Simulation summary

Crystal & Symmetry & Theory & Result \\
\hline
Cu2 Sb2 Sr1 & No. 129 & PET-OMAD-S (machine-learned potential) & cell volume 217.4 Å³; number of formula units Z 2 \\
Li4YSc3Te8 & C2/m & HSE06 & cell volume (32 atoms) 838.0 Å³ \\